DFT results

SOGGA run on GeSeTe (Immm) finished: electronic DOS in a window of about ±0.2 eV centered on the Fermi energy = 0.262 states/eV per atom
r²SCAN run on MgGa (C2/m), +1.6% uniaxial strain along [001], other dimensions held finished: electronic DOS in a window of about ±0.2 eV centered on the Fermi energy = 0.352 states/eV per atom, average electron speed at the Fermi level = 11.09 10⁵ m/s, total energy per atom referenced to zero strain = 1.317 meV per atom, uniaxial stress (tension positive) = 1.500 GPa